C₃Cu₂S₃ [P1̄] by DFT-r2SCAN -> distance to the convex hull 177 meV atom⁻¹, cohesive energy per atom 4.91 eV per atom, N(E_F) 0.14 per eV per atom, Sommerfeld constant without mass enhancement 2.56 mJ/(mol K²), mass per unit volume 3.65 g/cc
Ir₄La₃Sn₁₃ [Pm3̄n] by DFT-r2SCAN -> distance to the convex hull 0.0 meV atom⁻¹, cohesive energy per atom 4.70 eV per atom, N(E_F) 0.35 per eV per atom, Sommerfeld constant without mass enhancement 16.6 mJ/(mol K²), mass per unit volume 9.57 g/cc, formation energy E_f calculated with spin–orbit coupling (SOC) -0.556 eV per atom